Simulation summary

Formula; Symmetry; Functional; Remark; Result
Cs2NaFeF6; Fm-3m; r2SCAN; -; total magnetic moment 0.00 μB per formula unit
WFe₃Ni₄; #139; r2SCAN; another spin order may be lower; magnetic moment 9.26 μB/formula unit
Ru₄IrRh₃Co₆; #6; r2SCAN; another spin order may be lower; total spin moment 13.58 μB per formula unit
TlLuTe₂; #166; r2SCAN; -; net magnetic moment 0.00 μB per formula unit
BaAc₄P₄S; #87; r2SCAN; -; net magnetic moment per formula unit 0.00 μB
V₂MnBr₆; #12; optB86b-vdW; not the ground state; net moment 11.00 μB per formula unit
Rb₃CeBr₆; #14; r2SCAN+U; -; total spin moment per formula unit 1.0 μB
ZrAg₂; #191; r2SCAN; -; magnetic moment 0.00 μB/formula unit
BaIrGeO₆; #149; HSE06; other calculations of this phase find no net moment; total spin moment 3.00 μB per formula unit
Ba₅Bi₆O₁₈; #15; r2SCAN; -; total spin moment 0.00 μB per formula unit
Fe₄Pt₃Pd₂; #12; PBEsol; -; magnetic moment 13.59 μB per formula unit
PdPt₂Ni₁₂; #12; r2SCAN; "doubtful: the cells may be in different spin or electronic states, so their differences needn't come from the stated change; another spin order may be lower"; magnetic moment 10.10 μB/formula unit